Computed values

tetragonal Ti7HfBa8O24 (I4mm) was studied in HSE06, where its volume of the conventional unit cell equals 1045 Å³ and its number of formula units Z equals 2.